When Fr3CsBr4Cl4 (Amm2) is calculated with HSE06 (remark: without LO-TO splitting), the ω_max(Γ) is 260 cm-1.

When NaGdTi2O6 (Pmn21) is calculated with HSE06, the calculated energy band gap is 3.99 eV.

When melt-quenched amorphous 53.4ZrO2-33SiO2-13.6Y2O3 (mol%) is calculated with r2SCAN+rVV10 (remark: a learned potential made the glass), the density is 4.54 g cm⁻³.

We ran r2SCAN on LaTiIr2Ga (No. 119) and found that its Fermi-level DOS projected onto La 5d orbitals (per eV per La atom) is 0.76, its Fermi-level DOS projected onto La 4f orbitals (per eV per La atom) is 0.090, its Fermi-level DOS projected onto Ti 3d orbitals (per eV per Ti atom) is 1.03, its Fermi-level DOS projected onto Ir 5d orbitals (per eV per Ir atom) is 0.37, its Fermi-level DOS projected onto Ga 4s orbitals (per eV per Ga atom) is 0.063 and its Fermi-level DOS projected onto Ga 4p orbitals (per eV per Ga atom) is 0.51.

We ran r2SCAN with HSE06 band edges on a nitrogen-for-oxygen substitution (NO) in Mg2(BO3)F (No. 62) (direct coordinates 0.24 0.25 0.0, Wyckoff symbol 4c) and found that its (0/-1) charge transition level above the VBM is 2.98 eV and its (0/-1) charge transition level below the CBM is 3.56 eV.

We ran r2SCAN on orthorhombic LaTiO3 (Pnma) (+2.25% shear strain between [010] and [001]) and found that its average nearest-neighbour interatomic distance is 2.102 Å, its shortest bond length from La to its first coordination sphere is 2.469 Å and its maximum first-shell La–neighbour separation r_max is 2.753 Å.

When Na3Cr2ZrTe6 (No. 12) is calculated with r2SCAN+rVV10, the magnetization M is 0.58 μB/atom.

When CuIrO3 (No. 10) is calculated with r2SCAN, the density is 9.32 g cm⁻³, the E_hull (compound itself excluded from the hull) is 43 meV atom⁻¹, the E_coh per atom is 4.74 eV atom⁻¹ and the total DOS at the Fermi energy is 0.30 per eV per atom.

When BaYSn3 (No. 63) is calculated with r2SCAN, the density of states at the Fermi level is 0.46 per eV per atom.

We ran r2SCAN on BaZr3O4F6 (No. 225) and found that its ε_s is 15.7.

We ran r2SCAN on Ba2AlRuO6 (Fm-3m) (at 600 K) and found that its third-order force as a percentage of the second-order force for classical thermal displacements is 23, its percentage of the inverse lifetime of heat-carrying phonons due to four-phonon collisions is 10 and its 100 × κ_C/(κ_P + κ_C) is 15.

We ran r2SCAN on TlCaO2Br (P21/m) and found that its calculated min. direct gap is 2.42 eV and its calculated E_g^SOC is 2.00 eV.